Calculated properties

* germanium(IV) sulfide (GeS<sub>2</sub>) (space group P4<sub>2</sub>/nmc), germanium-on-sulfur antisite (Ge<sub>S</sub>): r2SCAN+rVV10 with HSE06 band edges (remark: further charges may be stable) transition level ε(0/2−) measured from the VBM 2.26 eV, transition level ε(0/2−) measured down from the CBM 0.00 eV